| Crystal | Space group | Theory | Result | experimental value |
|---|---|---|---|---|
| TbCu4In | F-43m, #216 | DFT (r2SCAN) | energy above the convex hull 0.0 meV atom⁻¹; electronic density of states at the Fermi level N(E_F) 0.04 per eV per atom; bare linear specific-heat coefficient γ_b 0.48 mJ/(mol K²); ρ_calc 9.48 g cm⁻³ | - |
| Sc3Ag2Al2 | Cmmm, #65 | DFT (r2SCAN) | energy above the convex hull 99 meV atom⁻¹; cohesive energy per atom 3.87 eV per atom; electronic density of states at the Fermi level N(E_F) 0.77 per eV per atom; bare linear specific-heat coefficient γ_b 12.74 mJ/(mol K²); ρ_calc 4.96 g cm⁻³ | - |
| HfFeIrAl | F-43m | DFT (r2SCAN) | C_V,m at 50 K 17.6 J/(mol K); C_V,m at 100 K 51.6 J/(mol K); C_V,m at 200 K 82.0 J/(mol K); C_V,m at 298 K 91.2 J/(mol K); C_V,m at 600 K 97.6 J/(mol K); C_V,m at 1000 K 98.8 J/(mol K) | - |
| FeAgSb6 | C2/m, #12 | r2SCAN+rVV10 | energy above the convex hull 95 meV atom⁻¹; cohesive energy per atom 3.01 eV per atom; electronic density of states at the Fermi level N(E_F) 0.32 per eV per atom; bare linear specific-heat coefficient γ_b 6.00 mJ/(mol K²); ρ_calc 7.23 g cm⁻³; DFT+SOC formation energy 0.097 eV per atom | - |
| Sr2Au4Ge3As | P-4m2, #115 | DFT (r2SCAN) | energy above the convex hull 75 meV atom⁻¹; cohesive energy per atom 3.70 eV per atom; electronic density of states at the Fermi level N(E_F) 0.39 per eV per atom; bare linear specific-heat coefficient γ_b 9.1 mJ/(mol K²); ρ_calc 9.60 g cm⁻³; DFT+SOC formation energy -0.538 eV per atom | - |
| AgSe | C2/c, #15 | DFT (r2SCAN) | energy above the convex hull 26 meV atom⁻¹; cohesive energy per atom 2.78 eV per atom; electronic density of states at the Fermi level N(E_F) 0.35 per eV per atom; bare linear specific-heat coefficient γ_b 1.64 mJ/(mol K²); ρ_calc 6.88 g cm⁻³ | - |
| WFe3Si2 | P4/mmm, #123 | DFT (r2SCAN) | energy above the convex hull 138 meV atom⁻¹; cohesive energy per atom 5.33 eV per atom; electronic density of states at the Fermi level N(E_F) 0.37 per eV per atom; bare linear specific-heat coefficient γ_b 5.22 mJ/(mol K²); ρ_calc 10.07 g cm⁻³; DFT+SOC formation energy -0.106 eV per atom | - |
| Ba2SiS | Cmcm, #63 | r2SCAN+rVV10 | energy above the convex hull 46 meV atom⁻¹; cohesive energy per atom 4.54 eV per atom; electronic density of states at the Fermi level N(E_F) 0.21 per eV per atom; bare linear specific-heat coefficient γ_b 2.04 mJ/(mol K²); ρ_calc 4.27 g cm⁻³ | - |
| HfV2O7 | Pa-3, #205 | DFT (r2SCAN) | C_V,m at 50 K 40 J/(mol K); C_V,m at 100 K 90 J/(mol K); C_V,m at 200 K 152 J/(mol K); C_V,m at 298 K 184 J/(mol K); C_V,m at 600 K 225 J/(mol K); C_V,m at 1000 K 240 J/(mol K) | - |
| γ-CuTi-type TiAg | - | PBEsol+DMFT | coefficient of the T-linear term in the electronic heat capacity 1.860 mJ/(mol K²) | - |
| SrZn2N2 | P-3m1 | r2SCAN, harmonic, at constant volume | constant-volume heat capacity at 298 K (r2SCAN, harmonic approximation) 106.5 J/(mol K) | - |
| Magnéli phase V5O9 | P-1 | r2SCAN+U | phonon entropy at 50 K 7 J/(mol K); phonon entropy at 100 K 36 J/(mol K); phonon entropy at 200 K 132 J/(mol K); phonon entropy at 298 K 225 J/(mol K); phonon entropy at 600 K 433 J/(mol K); phonon entropy at 1000 K 603 J/(mol K) | standard entropy = 258.74 J/(mol K) (298 K) |
| KYbSe2 | R-3m, #166 | r2SCAN+rVV10 | energy above the convex hull 0.0 meV atom⁻¹; cohesive energy per atom 3.97 eV per atom; electronic density of states at the Fermi level N(E_F) 0.76 per eV per atom; bare linear specific-heat coefficient γ_b 7.20 mJ/(mol K²); ρ_calc 5.48 g cm⁻³; DFT+SOC formation energy -1.848 eV per atom | - |
| Sr2ScO4 | I4/mmm | DFT (r2SCAN) | energy above the convex hull 111 meV atom⁻¹; cohesive energy per atom 5.72 eV per atom; electronic density of states at the Fermi level N(E_F) 0.59 per eV per atom; bare linear specific-heat coefficient γ_b 9.66 mJ/(mol K²); ρ_calc 4.49 g cm⁻³ | - |
| Zr3NbC4 | R-3m, #166 | r2SCAN, quasi-harmonic to first order, at constant pressure, with the electrons' part, if any | r2SCAN isobaric heat capacity at 300 K 153.6 J/(mol K) | - |
| IrSb3S6 | P21/m, #11 | r2SCAN+rVV10 | C_V,m at 50 K 68 J/(mol K); C_V,m at 100 K 137 J/(mol K); C_V,m at 200 K 206 J/(mol K); C_V,m at 298 K 228 J/(mol K); C_V,m at 600 K 244 J/(mol K); C_V,m at 1000 K 247 J/(mol K) | - |